Calculated properties

DFT-PBEsol predicts that Mg2Ti3Ag (space group P4/mmm) (remark: doubtful: it relaxed to a cell whose proportions differ from the given one's by over 8%) has a D(E) averaged from about 0.2 eV below to about 0.2 eV above E_F of 1.104 states/eV per atom, an electron spin polarization in an energy window around E_F of 0.21 %, an elastic modulus C11 of 77.15 GPa, an elastic modulus C12 of 94.85 GPa, an elastic modulus C13 of 75.61 GPa and an elastic modulus C33 of 88.91 GPa.
LDA (VWN) gives TaRu2Al5 (space group I4/mmm) a D(E) averaged from about 0.2 eV below to about 0.2 eV above E_F of 0.621 states/eV per atom.
DFT-PBEsol gives Y3As2Bi (space group P-3m1) (+1.6% biaxial strain in the (0001) plane, other dimensions held) a D(E) averaged from about 0.2 eV below to about 0.2 eV above E_F of 0.223 states/eV per atom, an energy relative to the unstrained structure of 6.477 meV/atom and an average of the two in-plane principal stresses (tension taken as positive) of 2.446 GPa.
AM05 predicts that CuAl2-type FeGe2 (at p = 6 GPa) has a D(E) averaged from about 0.2 eV below to about 0.2 eV above E_F of 0.495 states/eV per atom, an electron spin polarization in an energy window around E_F of -27.79 % and a maximum local spin moment of 1.190 μB. In experiments on FeGe2 (I4/mcm) at ambient pressure, the ordered moment is 1 μB (for Fe, 4.2 K, approximate).
DFT (r2SCAN) predicts that Zr3MoSi2Ge2 (space group Pmm2) has a D(E) averaged from about 0.2 eV below to about 0.2 eV above E_F of 0.526 states/eV per atom.
DFT (LDA) gives the (11-20) surface of Mg2LaAs2 (space group P-3m1) (10.9 Å film) a D(E) averaged from about 0.2 eV below to about 0.2 eV above E_F of 0.448 states/eV per atom.
DFT (r2SCAN) predicts that Ni2CuSn (space group F-43m) has a D(E) averaged from about 0.2 eV below to about 0.2 eV above E_F of 0.532 states/eV per atom and a mean carrier speed at the Fermi energy of 6.447 10⁵ m/s.
DFT (r2SCAN) gives the (11-20) surface of SrMgZn2Si2 (space group P-3m1) (8.4 Å film) a D(E) averaged from about 0.2 eV below to about 0.2 eV above E_F of 0.073 states/eV per atom.
hybrid DFT (HSE06) predicts that FeRh3 (space group P63/mmc) (on the lattice of NbRh3) has a D(E) averaged from about 0.2 eV below to about 0.2 eV above E_F of 0.518 states/eV per atom, an electron spin polarization in an energy window around E_F of -13.28 % and a maximum local spin moment of 3.804 μB.
MS1 predicts that monoclinic Y8ON (space group C2) has a D(E) averaged from about 0.2 eV below to about 0.2 eV above E_F of 1.322 states/eV per atom.
DFT-PBEsol gives the tetragonal W2Mo(110) surface (space group I4/mmm) (11.1 Å thick film) a D(E) averaged from about 0.2 eV below to about 0.2 eV above E_F of 0.785 states/eV per atom.
optB88-vdW gives orthorhombic CaYIr2Ga (space group Imm2) a D(E) averaged from about 0.2 eV below to about 0.2 eV above E_F of 0.542 states/eV per atom.
hybrid DFT (HSE06) predicts that hexagonal Au3Sn2In (space group P-6m2) has a D(E) averaged from about 0.2 eV below to about 0.2 eV above E_F of 0.304 states/eV per atom.
HISS predicts that monoclinic Cs2KCdF6 (space group C2/m) has a D(E) averaged from about 0.2 eV below to about 0.2 eV above E_F of 0.534 states/eV per atom.
DFT-PBEsol gives orthorhombic TiWO5 (space group Amm2) a D(E) averaged from about 0.2 eV below to about 0.2 eV above E_F of 0.107 states/eV per atom.
r2SCAN+D3(BJ) predicts that trigonal PS2 (space group P-3m1) (lattice parameters set to AsS2 values) has a D(E) averaged from about 0.2 eV below to about 0.2 eV above E_F of 0.450 states/eV per atom and a mean carrier speed at the Fermi energy of 5.464 10⁵ m/s.